First-principles data

DFT-r2SCAN predicts that MnSeO₄ (Cmcm, No. 63) has a unit cell volume of 315.3 Å³ and a number of formula units Z of 4. r2SCAN+rVV10 gives C₁₆H₁₂Cl₃FeN₂O₂ (P-1, No. 2) a unit cell volume of 788.4 Å³ and a number of formula units Z of 2. DFT-HSE06 gives Ir4CuPd3 (C222) a unit cell volume of 222.7 Å³ and a number of atoms in the cell of 16. MACE-MPA-0 (machine-learned potential) predicts that gamma-TaNO has a unit cell volume (24 atoms) of 332.7 Å³. r2SCAN+rVV10 predicts that ZnGa₂HfS₆ (zinc gallium hafnium sulfide) (C2, No. 5) has a unit cell volume (Z = 4) of 863.2 Å³. DFT-r2SCAN predicts that AlGe₃O₈ (Immm, No. 71) has a unit cell volume (24 atoms) of 223.4 Å³. HSE06+D3(BJ) predicts that Al₂Ti₄O₁₁ (aluminum titanium oxide) (P-1, No. 2) has a unit cell volume (Z = 1) of 223.2 Å³. DFT-PBEsol predicts that KAlSi2O6 (P21) has a unit cell volume (Z = 2) of 300.8 Å³. r2SCAN+rVV10 gives SnS₂ (tin sulfide) (R-3m, No. 166) a unit cell volume (hexagonal axes) of 417.1 Å³ and a number of formula units Z of 6. DFT (LDA) predicts that BaAg₂Al₃ intermetallic (P6/mmm, No. 191) has a unit cell volume of 122.5 Å³ and a number of atoms in the cell of 6. DFT-PBEsol gives Zr₂TiWSi₄ (zirconium titanium tungsten silicide) (Pm, No. 6) a unit cell volume of 125.5 Å³ and a number of formula units Z of 1. r2SCAN+U predicts that CoAl₃O₆ (cobalt aluminum oxide) (R3, No. 146) has a unit cell volume (hexagonal axes) of 255.6 Å³ and a number of atoms in the cell of 30.